Calculated properties

compound & symmetry & method & result \\
\hline
CaMgCu & Pnma & r2SCAN+rVV10 & unit-cell volume (12 atoms) 268.6 Å³; volume per atom 22.38 Å³ \\
Sn$_6$SiO$_8$ & F-43m & LDA & unit-cell volume (Z = 4) 1056 Å³; volume per atom 17.59 Å³ \\